Simulation summary

Formula  Space group  Theory  Energy above the convex hull [meV atom⁻¹]  E_coh per atom [eV/atom]  Density of states at the Fermi level [per eV per atom]  Sommerfeld constant without mass enhancement [mJ/(mol K²)]  Mass per unit volume [g/cm^3]  ΔHf (incl. SOC) [eV/atom]
CaInSn2  P4/mmm, #123  r2SCAN  47  3.13  0.43  4.08  6.19  -0.381